[DFT (r2SCAN)] PdVTi₂ [P4₂/mmc, no. 131]: formation energy relative to the convex hull = 66 meV/atom, cohesive energy (E_coh) = 4.82 eV/atom, density of states at the Fermi level = 1.09 per eV per atom, bare Sommerfeld coefficient = 10.28 mJ/(mol K²), mass per unit volume = 6.85 g/cm^3
[DFT (r2SCAN)] InLa₂Si₂ [Pbam, no. 55]: formation energy relative to the convex hull = 0.0 meV/atom, cohesive energy (E_coh) = 4.69 eV/atom, density of states at the Fermi level = 0.36 per eV per atom, bare Sommerfeld coefficient = 4.25 mJ/(mol K²), mass per unit volume = 5.81 g/cm^3